Calculated properties

As1 Lu1 Pd1 (space group P-62m), hole carriers by HSE06 + SOC => Seebeck coefficient at 600 K and a carrier concentration of 1e+18 cm⁻³ -1 μV/K, Seebeck coefficient at 600 K and a carrier concentration of 1e+19 cm⁻³ 0 μV/K, Seebeck coefficient at 600 K and a carrier concentration of 1e+20 cm⁻³ 7 μV/K, Seebeck coefficient at 600 K and a carrier concentration of 1e+21 cm⁻³ 41 μV/K
Zr6NbRh2 (space group C2/m) by r2SCAN => DOS at E_F 0.81 per eV per atom
Cu1 Dy2 Rb1 Se4 (space group Cmcm) by r²SCAN+rVV10 => effective mass of electrons 0.59 m_e
Ca3(BO3)P (space group P63/mmc) by r2SCAN => clamped-ion dielectric permittivity ε(∞) 4.56, ε_ion 8.75, optical refractive index 2.14, double refraction 0.118, reflectivity below the band gap 0.131, electronic part of the polarisability (α_el) 17.0 Å³ per formula unit
tetragonal CuGaSe2(110) on top of cubic Si(110) by r²SCAN+rVV10 with dielectric-dependent hybrid r²SCAN band edges => valence-band edge of the film above that of the substrate -0.31 eV
Cd2 Mg3 S1 Se4 (space group R3m) by PBEsol => m_h* (harmonic average over directions) 0.425 m_e
CsI2 (space group C2/m) by HSEsol => softest optical mode frequency at q = 0 (negative if unstable) 12.41 cm-1
Co1 Mn2 (space group Pnma) by r2SCAN => DOS at E_F 0.70 per eV per atom
Br3 Y1 (space group R-3) by HSE06 => calculated band gap E_g 5.0 eV
Zn2In2Se5 (space group R3m) by r²SCAN+rVV10 => bulk modulus B_0 52 GPa
FrAgF5 (space group Immm) by r2SCAN => effective mass of electrons along the crystallographic a axis 0.049 m_e, electron effective mass m_e* along the c direction 11 m_e, electron effective mass along b 36 m_e
Al5 Cu1 V6 (space group Immm) by r2SCAN => single-crystal elastic constant C11 215 GPa, single-crystal elastic constant C12 54.7 GPa, single-crystal elastic constant C13 76.0 GPa, single-crystal elastic constant C22 234 GPa, single-crystal elastic constant C23 107 GPa, single-crystal elastic constant C33 187 GPa
I41/amd TiO2(112) on Pnma SrCaSn(001) by r²SCAN+rVV10 => work of separation 1.31 J m-2, shortest distance across the interface 2.23 Å, interfacial dipole shift 2.22 eV
Al1 In2 Sb3 (space group I-4m2), negative charge carriers (e⁻) by r²SCAN + SOC (remark: The undoped crystal's own electrons and holes change the coefficient by 10 μV/K or more up to 10¹⁸ per cm³ at 900 K, and the second set's often at heavier doping and lower temperature too. Those values hang on the gap, and on giving electrons and holes the same relaxation time. r2SCAN usually makes a gap too narrow. HSE06 gives these bands a gap of 0.70 eV) => Seebeck coefficient at 600 K and a carrier concentration of 1e+18 cm⁻³ -247 μV/K, Seebeck coefficient at 600 K and a carrier concentration of 1e+19 cm⁻³ -169 μV/K, Seebeck coefficient at 600 K and a carrier concentration of 1e+20 cm⁻³ -139 μV/K
Br6 Cu1 K1 Rh1 (space group C2) by r²SCAN+rVV10 => spontaneous magnetization 0.044 T
Br2 Ca1 Cl2 Sr1 (space group P-1) by r2SCAN => effective mass of electrons 0.38 m_e
Au1 Ga1 Nb1 (space group P2_1/m) by r2SCAN => shear modulus G 53.9 GPa, tensile modulus 144 GPa, ν 0.34, ρ_calc 11.8 g/cm^3, incompressibility K 147 GPa, A_U 0.38
Nb4C3As (space group P63/mmc) by r2SCAN => ħω_p (intraband, unscreened) 3.60 eV, minimum unscreened plasma energy over polarizations 3.51 eV, lowest-energy plasmon 22.41 eV, −ε_1/ε_2 at 633 nm 0.20, solar absorptance of an opaque sample 39 %, daylight transmittance of a 10 nm film 16 %
Gd2 In1 O2 (space group I4/mmm) by MVS => magnetization M 2.7 Bohr magnetons per atom
O8 W3 Zn2 (space group P6_3mc) by r2SCAN => volume per atom 11 A^3/atom
Br1 Cu1 O2 Sr2 (space group R-3m) by r2SCAN => high-frequency edge of the phonon DOS 693 cm-1, highest long-wavelength LO phonon frequency ω_LO 693 cm-1, phonon band center 219 cm-1, Θ_D from the first moment of the phonon DOS 421 K, width of the largest phonon bandgap 170 cm-1, zero-point energy correction 40.8 meV per atom
Mn5 Sn3 Zr2 (space group I4/mmm) by r2SCAN => highest magnetic moment on any atom 4.10 μ_B, spontaneous magnetization 0.68 T, magnitude of the spin polarisation of the Fermi-level density of states 25 %, E(lowest non-FM order) − E(FM) -77 meV per magnetic atom
Cd1 Rb1 Sb1 (space group P6_3/mmc) by r²SCAN+rVV10 shifted to the HSE06 gap => static index of refraction (electronic only) 3.22, clamped-ion dielectric permittivity ε(∞) 10.4, index of refraction n for 589 nm light 3.24, birefringence in the long-wavelength limit 1.308, Δn at 589 nm 0.871, E_onset (direct absorption, α = 1/μm) 0.77 eV
InAlS2 (space group C2/c) by HSE06 + SOC => intrinsic carrier concentration at 600 K 6.6e+15 per cm³, intrinsic carrier concentration at 900 K 2.5e+17 per cm³
Pd2 Y1 Zn4 (space group P4_2/mnm) by r2SCAN => Bader volume averaged over Y sites 15.8 Å^3, Bader volume averaged over Pd sites 21.7 Å^3, Bader volume averaged over Zn sites 14.2 Å^3
film of RhGe on GaSb(001) by r2SCAN => interface energy E_int 0.68 J m-2
SrBiRhO6 (space group P-31c) by r2SCAN => ρ_calc 6.13 g/cm^3
Ge1 O2 V1(0001) surface (space group R-3m), terminated by a half-occupied layer of Ge over O by r2SCAN => outward relaxation of surface Ge atoms relative to the slab center -0.20 Å
B2 PuRu by r2SCAN => Pu spin moment magnitude (with SOC) 4.39 μ_B, Ru spin moment magnitude (with SOC) 0.83 μ_B, total spin moment (SOC included) 4.10 μB per formula unit
YGeS (space group I4/mmm) by r2SCAN => absorption cross section per particle volume (C_abs/V) for a small sphere immersed in water, 400 to 700 nm 22 μm²/μm³, absorption cross section per particle volume (C_abs/V) for a small sphere immersed in water, 700 to 1350 nm 4.4 μm²/μm³
Heusler TiCo2Al (space group Fm-3m), (001) biaxial strain, ε_∥ = +3.6%, ε_⊥ = 0 by EAM (force field) => softest optical mode frequency at q = 0 (negative if unstable) 144.5 cm-1
Ni1 O24 P6 Ti4 (space group R-3), absolute temperature 600 K by r²SCAN+U => 50% thermal conductivity accumulation frequency at 100 nm grain size 74 cm-1, 90% thermal conductivity accumulation frequency at 100 nm grain size 378 cm-1